When Ca$_{4}$NiPt [No. 15] is calculated with r²SCAN, the states at the Fermi level is 0.49 per eV per atom.
We ran GGA-PBEsol on K4IBrCl2F4 [Amm2] (-1.5% biaxial strain in the (001) plane) and found that its lowest optical phonon at the zone centre (negative if imaginary) is 40.78 cm⁻¹, its mean electronic relative permittivity is 2.716 and its long-wavelength refractive index (mean over directions) is 1.648.
When YScInN$_{3}$ [No. 156] is calculated with HSE, the calculated smallest direct gap is 3.142 eV.
When CsVF$_{4}$ [No. 13] is calculated with r2SCAN+U, the largest spin moment within a sphere is 1.50 μB and the best other order less best altermagnet is -0.6 meV per magnetic atom.
When MnFePt2Ni4 [Pmm2] is calculated with optPBE-vdW, the magnetic moment is 1.22 μB/atom.
When Mg$_{2}$Hf$_{2}$Pd [No. 139] is calculated with PET-OMAD-S (machine-learned potential), the lowest optical phonon at the zone centre (negative if imaginary) is 66.79 cm⁻¹.
We ran PET-OMAD-S (machine-learned potential) on La$_{2}$AgIn$_{3}$ [No. 156] and found that its elastic constant C44 is 36.39 GPa, its Poisson's ratio (Hill average) is 0.281, its longitudinal speed of sound in a polycrystal is 3.525 km/s, its transverse speed of sound in a polycrystal is 1.946 km/s and its elastic Debye temperature is 216.6 K.
We ran r²SCAN on LuTaRu$_{4}$Sn$_{2}$ [No. 141] and found that its shear modulus is 115 GPa and its Young's modulus is 292 GPa.